At the HSE06 level, LiPa3O8 (space group Pm-3m) shows an energy of the cheapest swap of two unlike atoms of 1.09 eV.

At the r²SCAN level, La$_2$Ru$_3$Ga$_9$ (space group Cmcm) shows an energy of the cheapest swap of two unlike atoms of 1.20 eV.